Computed values

compound; space group; method; colour parameter L*; CIELAB a* (+ red, − green); color parameter b*; C* value in CIELAB color space
Ni3Cu; R-3m; r2SCAN; 84; 1; 5; 6
IrCuSn2; P-3m1; r2SCAN; 80; 1; 0.00; 1
In4Zn2Y3; C2/m; r2SCAN; 76; -2; -2; 2
Ga5AuBa2; Cmcm; r2SCAN; 78; 0.00; 0.00; 1
Ir2Mg9Sr; I41/amd; r2SCAN; 84; 0.00; 0.00; 0.00
EuBa2O4; I4/mmm; r2SCAN; 64; -20; 2; 21
InAu2CuTe4; I-42m; r2SCAN+rVV10; 54; -5; -4; 6
Zn4Mg3Sc; I4/mmm; r2SCAN; 86; 1; 5; 5
Ti2WAl; Fm-3m; r2SCAN; 79; 2; 2; 3
Ga3Ru2La; Cmcm; r2SCAN; 76; 3; 7; 8
CuPt2Se4; Fd-3m; r2SCAN; 74; -3; -5; 6
Al6RhSr; P4/mmm; r2SCAN; 76; 2; -2; 3
TiNiSi-type AlPdTb; -; r2SCAN; 80; 0.00; 4; 4
BiSnAs2; R-3m; r2SCAN+rVV10; 94; 0.00; -1; 1
BiAuAgPd; F-43m; r2SCAN; 84; -1; 6; 6
ZnPtNiHf; I-4m2; r2SCAN; 79; 0.00; 3; 3
CaMgAg2; P4/mmm; r2SCAN; 91; -2; 1; 2
Cu2AuInS4; I-42m; r2SCAN; 34; -5; -25; 26
Ca2Pd3AlSi4; P-4m2; r2SCAN; 76; 4; 18; 19
Nb2P5; Pnma; r2SCAN; 73; 0.00; 0.00; 0.00
SnZr2C MAX phase; -; r2SCAN; 75; -1; -2; 2
Al6VZr; P4/mmm; r2SCAN; 79; -4; 0.00; 4
Sc6SiP2Se3; C2/m; r2SCAN; 66; 1; 4; 4
Pr2CBr; P63/mmc; r2SCAN; 60; 1; -1; 2
Rh6Zr5Sc; Cmmm; r2SCAN; 69; 8; 7; 10
ordered Sc2Ga2.5Al0.5; P4/m; r2SCAN; 78; 0.00; 1; 1
Al2Ga2Ba; I4/mmm; r2SCAN; 82; -2; -1; 3
Li2ZrGeTe4; P2/m; r2SCAN+rVV10; 66; 8; -3; 9
Ga2V4N; I41/amd; r2SCAN; 79; -1; 6; 6
Ca7Sn3N2; Cmmm; r2SCAN; 69; -1; -1; 1
Al3La5Sr; P63/mcm; r2SCAN; 82; 2; 0.00; 2
Sn12La3Ca; P4/mmm; r2SCAN; 89; 0.00; 4; 4